Simulation summary

Compound; Space group; Method; Result
elemental ruthenium (Ru); P6₃/mmc; r2SCAN meta-GGA; states at the Fermi level per eV per atom of its element (Ru 4d) 0.99
Y₄Mg₃Ru; P4/mmm; r2SCAN meta-GGA; "states at the Fermi level per eV per atom of its element (Y 4d) 1.03; states at the Fermi level per eV per atom of its element (Ru 4d) 0.25"
K3SrAc2O6; C2/m; r2SCAN meta-GGA; "states at the Fermi level per eV per atom of its element (Sr 4d) 0.063; states at the Fermi level per eV per atom of its element (Ac 6d) 0.056; states at the Fermi level per eV per atom of its element (Ac 5f) 0.096; states at the Fermi level per eV per atom of its element (O 2p) 0.78"
Au₅Zn₆; Immm; r2SCAN meta-GGA; "states at the Fermi level per eV per atom of its element (Au 5d) 0.064; states at the Fermi level per eV per atom of its element (Zn 3d) 0.005"